Within PBEsol + SOC, CaPb3 (Pm-3m) is found to have a Δ_SC of 0.026 meV, a λ_L of 68 nm, a SC coherence length (ξ) of 4000 nm, a Sommerfeld constant γ including the electron-phonon factor (1 + λ) of 3.6 mJ/(K² mol of formula units), a total density of states at E_F (spin up + spin down) of 0.27 per eV per atom and an intraband plasma frequency Ω_p of 3.5 eV.